Computed values

| crystal | space group | functional | result |
|---|---|---|---|
| ZrHfZn | I4mm | DFT-LDA | cell volume V (6 atoms) 112.8 Å³ |
| Sr3Ti2TcO9 | P-3m1 | r2SCAN+U | cell volume V 181.8 Å³; number of formula units Z 1 |
| GaNd2Zn | P4/mmm, No. 123 | DFT (r2SCAN) | cell volume V 100.2 Å³; number of formula units Z 1 |
| CaReF6 | R-3 | DFT (PBEsol) | cell volume V (hexagonal axes) 413.7 Å³; number of formula units Z 3; volume per atom 17.24 Å³ |
| C18H4Cl4As4S4 | P-1, No. 2 | r2SCAN+D3(BJ) | cell volume V 541.6 Å³; number of atoms in the cell 34; volume per atom 15.93 Å³ |
| Cu4Sn4Y3 | Immm, No. 71 | DFT (r2SCAN) | cell volume V (Z = 2) 452.5 Å³ |
| GaSc3N4 | P-6m2 | vdW-DF-cx | cell volume V (8 atoms) 102.8 Å³ |
| CaCl4Sn | C2/m, No. 12 | HSE06+D3 | cell volume V (12 atoms) 336.5 Å³ |